First-principles data

Task: estimate the DFT-PBE result for Pb$_3$Ca (Pm-3m).
Answer: unit cell volume (Z = 1) 122.0 Å³